Simulation summary

crystal	space group	case	method	result
hexagonal GaN	-	O–O complex (O_N–O_N)	HSE06	(+2/0) transition level above the valence band 3.11 eV; (+2/0) transition level below the conduction band 0.09 eV
Al₄FeCr	P4/mmm	-	r2SCAN	bulk elastic modulus 127 GPa
Pmn2₁ Cu₂ZnSiS₄(010) on P2₁/c Ba₂Bi₂O₅(100)	-	-	r2SCAN+rVV10	work of separation 0.604 J m-2; shortest nearest-neighbor distance across the interface 1.95 angstrom; interface dipole 1.16 eV
Ba₄As₂S	I4̄2d	600 K	r2SCAN+rVV10	median free path ℓ of the phonons that carry heat 7.4 nm; median phonon group velocity (heat-carrying modes) 1.7 km/s; median heat-carrier lifetime 3.9 ps
CaPdBi	F-43m	-	r2SCAN	ρ 7.645 g/cc; mean nearest-neighbour distance 2.927 angstrom; length of lattice vector a 6.760 angstrom; mean bond length between the Ca site and its 4 nearest neighbours 2.927 angstrom
Y2Ni2Ga7Ge	Amm2	(001) surface, no spin	r2SCAN	specific surface energy 1.1 J m-2
PtNi₇Si₈	P1̄	neutral Ni vacancy (V_Ni), 2i site at (0.22, 0.91, 0.13), Ni-rich conditions	r2SCAN	formation energy before geometry optimization 2.12 eV; change in net magnetic moment 0.0 μB
PbO	Pmn21	-	r2SCAN and r2SCAN+rVV10	highest LO frequency of the IR-active modes 535 cm-1